First-principles data

At the r2SCAN meta-GGA level, the Mössbauer signal from 193Ir nuclei in La2RhIr3Sb4 (space group #115) shows an average Mössbauer isomer shift (IS) referenced to iridium metal of -0.34 mm/s.

At the r2SCAN meta-GGA level, the 193Ir Mössbauer spectrum of Ti6Co2Ir (space group Immm) shows an average Mössbauer isomer shift (IS) referenced to iridium metal of 2.17 mm/s.